- MoGa$_{12}$Al$_{6}$ (R$\bar{3}$, rhombohedral): r2SCAN meta-GGA nearest neighbours (Ga–Al) 2.59 Å, nearest neighbours (Ga–Ga) 2.59 Å, nearest neighbours (Mo–Al) 2.74 Å
- Rb$_{2}$ZnPd$_{3}$F$_{12}$ (C2/m, monoclinic): r2SCAN meta-GGA nearest neighbours (Pd–F) 1.93 Å, nearest neighbours (Zn–F) 1.98 Å, nearest neighbours (Rb–F) 3.01 Å
- Na$_{2}$MnS$_{3}$ (C2/m, monoclinic): r2SCAN meta-GGA nearest neighbours (Mn–S) 2.37 Å, nearest neighbours (Na–S) 2.68 Å
- AgCdVO$_{4}$ (Pnma, orthorhombic): r2SCAN meta-GGA nearest neighbours (V–O) 1.69 Å, nearest neighbours (Cd–O) 2.24 Å, nearest neighbours (Ag–O) 2.31 Å
- PtIn$_{3}$ (Cmcm, orthorhombic): r2SCAN meta-GGA nearest neighbours (Pt–In) 2.80 Å
- Ba$_{2}$BiZnO$_{6}$ (Fm$\bar{3}$m, cubic): r2SCAN meta-GGA nearest neighbours (Zn–O) 2.06 Å, nearest neighbours (Bi–O) 2.09 Å, nearest neighbours (Ba–O) 2.94 Å
- Pd3Au4Al4 (Immm): r2SCAN meta-GGA nearest neighbours (Au–Al) 2.60 Å, nearest neighbours (Pd–Al) 2.61 Å
- brookite TiO2 (Pbca): r2SCAN meta-GGA nearest neighbours (Ti–O) 1.86 Å
- Ti$_{2}$TaAu (P4/mmm, tetragonal): r2SCAN meta-GGA nearest neighbours (Ti–Ta) 2.78 Å, nearest neighbours (Ti–Au) 2.83 Å
- SrIn$_{5}$ (Cmmm, orthorhombic): r2SCAN meta-GGA nearest neighbours (In–In) 3.09 Å, nearest neighbours (Sr–In) 3.45 Å
- C$_{6}$H$_{8}$Br$_{2}$O$_{2}$S (P$\bar{1}$, triclinic): r²SCAN+rVV10 nearest neighbours (C–H) 1.08 Å, nearest neighbours (C–C) 1.35 Å, nearest neighbours (O–S) 1.44 Å, nearest neighbours (C–Br) 1.99 Å
- monoclinic fergusonite lutetium orthoniobate: r2SCAN meta-GGA nearest neighbours (Nb–O) 1.86 Å, nearest neighbours (Lu–O) 2.27 Å
- Rh$_{2}$In$_{2}$Sn (P4/mbm, tetragonal): r2SCAN meta-GGA nearest neighbours (Rh–Sn) 2.67 Å, nearest neighbours (Rh–In) 2.73 Å
- V8Cr2Ir (C2/m): r2SCAN meta-GGA nearest neighbours (V–Cr) 2.49 Å, nearest neighbours (V–V) 2.51 Å, nearest neighbours (V–Ir) 2.57 Å
- La$_{6}$RhP$_{2}$S$_{3}$ (C2/m, monoclinic): r²SCAN+rVV10 nearest neighbours (La–Rh) 2.89 Å, nearest neighbours (La–P) 2.94 Å, nearest neighbours (La–S) 2.99 Å
- barium metavanadate (C2/m, monoclinic): r2SCAN meta-GGA nearest neighbours (V–O) 1.62 Å, nearest neighbours (Ba–O) 2.63 Å